[r2SCAN+rVV10] triclinic C₁₀H₁₂Cl₂CuN₄O₂ in P1̄: average net Bader charge per Cu atom = 1.11 e, average net Bader charge per C atom = 0.29 e, average net Bader charge per O atom = -1.24 e, average net Bader charge per N atom = -0.92 e, average net Bader charge per H atom = 0.29 e, average net Bader charge per Cl atom = -0.68 e
[r2SCAN+rVV10 shifted to the HSE06 gap] monoclinic Br₂PdPo in P2₁/m: principal index of refraction at λ = 589 nm with vibration direction 28° from c = 4.22, n_b(589 nm) = 4.83, refractive index at 589 nm in a direction 49° from the a axis = 5.81